Calculated properties

r2SCAN predicts that Y4PdPt5 (C2/m) has a g(E_F) of 0.50 per eV per atom.